First-principles data

When LaRhSi2 (R-3m) is calculated with r2SCAN, the interband ε2 (3 eV) is 12 and the interband ε2 (5 eV) is 9.8. When GeRh3Y2 (P6_3/mmc) is calculated with r2SCAN, the interband ε2 (0.5 eV) is 60, the interband ε2 (0.75 eV) is 45, the interband ε2 (1 eV) is 36, the interband ε2 (1.25 eV) is 34, the interband ε2 (1.5 eV) is 29 and the interband ε2 (2 eV) is 27. We ran r2SCAN on Ag2CaZn9 (R-3m) and found that its interband ε2 (0.5 eV) is 81, its interband ε2 (0.75 eV) is 54, its interband ε2 (1 eV) is 68, its interband ε2 (1.25 eV) is 54, its interband ε2 (1.5 eV) is 38 and its interband ε2 (2 eV) is 28. We ran r2SCAN on BiPdSe (P3m1) and found that its interband ε2 (0.5 eV) is 5.4, its interband ε2 (0.75 eV) is 16, its interband ε2 (1 eV) is 43, its interband ε2 (1.25 eV) is 38, its interband ε2 (1.5 eV) is 36 and its interband ε2 (2 eV) is 33.